First-principles data

compound & method & remark & result \\
\hline
Au9In4 with Ag on 7 of 36 Au sites & r²SCAN & - & relative volume of formation -6.29 %; formation enthalpy -0.1698 eV/atom; energy above competing phases -0.0007 eV/atom \\
AuSn$_{2}$ with Fe substituted for 2 of the 8 Au atoms & r²SCAN & it fails the test of stability & relative volume of formation 1.04 %; formation enthalpy -0.0692 eV/atom; energy above competing phases 0.0593 eV/atom \\
bulk Ag$_{2}$Ga & r²SCAN & - & relative volume of formation -6.49 %; formation enthalpy -3.12 kJ/mol; energy above competing phases -3.12 kJ/mol; E 75.900 GPa; K 97.0 GPa; elastic shear modulus 27.7 GPa \\
bulk Ni$_{3}$Ga$_{7}$ & r²SCAN & - & relative volume of formation -11.9 %; formation enthalpy -296 kJ/mol; energy above competing phases 13 kJ/mol; E 182 GPa; K 119 GPa; elastic shear modulus 73 GPa \\
PtGa with 1/12 of the Pt sublattice occupied by Ni and 5/12 of the Ga sublattice by Al & r²SCAN & - & relative volume of formation -11.2 %; formation enthalpy -0.832 eV/atom; energy above competing phases 0.0016 eV/atom \\
Ni$_{3}$Ga$_{4}$ with Zn substituted for 16 of the 32 Ga atoms & r²SCAN & - & relative volume of formation -8.84 %; formation enthalpy -0.3452 eV/atom; energy above competing phases -0.0148 eV/atom \\
Ag3In with Cu on 5 of 15 Ag sites & r²SCAN & - & relative volume of formation -6.73 %; formation enthalpy -0.000735 eV/atom; energy above competing phases 0.044 eV/atom \\
bulk AgIn & r²SCAN & - & relative volume of formation -4.88 %; formation enthalpy 9.76 kJ/mol; energy above competing phases 19.4 kJ/mol \\